Computed values

Calculations on monoclinic Cr4O2SeS [Pm] with r2SCAN meta-GGA yield a calculated band gap of 0.7 eV. With r2SCAN meta-GGA, we obtain for triclinic Cr5C2Se [P1] an energy of formation of 0.0 eV per atom. Calculations on orthorhombic LaTiF6 [Immm] with r2SCAN+U yield a mean electron mass of 5.40 electron masses. Calculations on elpasolite Rb2KGaF6 [Fm-3m] with r2SCAN meta-GGA yield a mean electron mass of 0.52 electron masses. Calculations on As on Ge's site in PdGeO4 [C2/m] (in equilibrium with the phases into which the crystal would decompose) with r2SCAN+rVV10 with HSE06 band edges (remark: further charges may be stable) yield a formation energy with Fermi level in mid gap of -0.38 eV. With r2SCAN meta-GGA, we obtain for the (111) surface of MnIr3 [Pm-3m] (6.5 Å film) a mean distance to the nearest neighbour of 2.654 Å, a distance between the film's outermost nuclei of 4.577 Å and a shortest distance between two atoms of 2.641 Å. Calculations on orthorhombic NdCoO3 [Pnma] with r2SCAN+U yield a mean Bader basin volume (Nd) of 15.0 Å³, a mean Bader basin volume (Co) of 7.0 Å³ and a mean Bader basin volume (O) of 10.6 Å³. With r2SCAN+rVV10 with HSE06 band edges, we obtain for Fddd Sc2S3(001) on R3m GeTe(11-20) a valence offset (film less substrate) of -1.36 eV.